Simulation summary

We ran DFT (LDA) on Pt3Au (P4/mmm) and found that its V/N is 15.2 Å^3/atom.
When a GaN/Ga0.25Al0.75N heterostructure (substrate: Al0.625Ga0.375N(0001)) is calculated with HSE06 with spin–orbit coupling, the conduction band lineup (Ga0.25Al0.75N measured from GaN) is 0.926 eV, the computed band gap E_g of GaN is 3.293 eV and the computed band gap E_g of Ga0.25Al0.75N is 4.858 eV.